Computed values

With PET-OMAD-S (machine-learned potential), we obtain for MoCl3 in Pm-3m a volume of the unit cell (Z = 1) of 105.1 Å³ and a volume per atom of 26.28 Å³.

Calculations on HfTaCuGeSi2S in P4/nmm with r2SCAN yield a volume of the unit cell (Z = 2) of 216.3 Å³.